{"compound": "chalcopyrite AgAlSe2", "space_group": "No. 122", "method": "PBEsol", "volume of the conventional unit cell (Z = 4) [Å³]": 385.2, "volume per atom [Å³]": 24.08}
{"compound": "Ni6V2O9", "space_group": "No. 148", "method": "HSE06", "volume of the conventional unit cell (hexagonal axes, Z = 3) [Å³]": 489.1, "volume per atom [Å³]": 9.590}